Simulation summary

At the GGA-PBE level, WPO5 (Pnma) shows a conventional cell volume of 400.4 Å³ and a number of formula units Z of 4.

At the GGA-PBEsol level, CoPd₃Si₈ (Cmmm, orthorhombic) shows a cell volume V (Z = 2) of 357.6 Å³.

According to r2SCAN+rVV10, CsCuCmS3 (Cmcm) has a unit-cell volume (24 atoms) of 630.7 Å³.

At the GGA-PBE level, TaRh₂CuAl₈ (Cmmm, orthorhombic) shows a unit cell volume (Z = 2) of 433.4 Å³ and a volume per atom of 18.06 Å³.

At the revPBE level, rock-salt germanium monosulfide shows a volume of the unit cell (8 atoms) of 168.1 Å³.

At the r²SCAN level, Ba₂ZnGe₂ (C2/m, monoclinic) shows a volume of the unit cell of 567.8 Å³ and a number of formula units Z of 4.

At the r2SCAN+rVV10 level, Tl₃LaPu₂Se₆ (C2/m, monoclinic) shows a cell volume V of 731.5 Å³ and a number of formula units Z of 2.

According to r2SCAN+U, LaNiO₃ (P4/mbm, tetragonal) has a unit cell volume of 113.2 Å³ and a number of atoms in the cell of 10.

According to OFR2, LiLuC₂O₆ (R3̄, rhombohedral) has a unit-cell volume (hexagonal axes, 30 atoms) of 307.8 Å³ and a volume per atom of 10.26 Å³.

At the r2SCAN+SOC level, In₂NSb (R3m, rhombohedral) shows a cell volume V (hexagonal axes) of 289.4 Å³ and a number of atoms in the cell of 12.

According to r2SCAN+rVV10, CuGa₃As₂Te₂ (P4̄m2, tetragonal) has a unit cell volume of 197.3 Å³ and a number of formula units Z of 1.

At the PET-OMat-S (machine-learned potential) level, Ti₄CrNi₃ (P4/mmm, tetragonal) shows a volume of the conventional unit cell of 109.2 Å³, a number of formula units Z of 1 and a volume per atom of 13.65 Å³.

At the HSE level, Li₂GePo₃ (Cmc2₁, orthorhombic) shows a volume of the unit cell (24 atoms) of 806.4 Å³.

According to MACE-MPA-0 (machine-learned potential), Sc₄AsS₄ (C2/m, monoclinic) has a unit cell volume of 370.7 Å³ and a number of atoms in the cell of 18.

According to r2SCANh, Ca₂NbO₄ (Pbam, orthorhombic) has a cell volume V (Z = 4) of 352.5 Å³.

At the SevenNet-0 (machine-learned potential) level, Na₂ScTiO₄ (P2/m, monoclinic) shows a cell volume V (8 atoms) of 92.00 Å³ and a volume per atom of 11.50 Å³.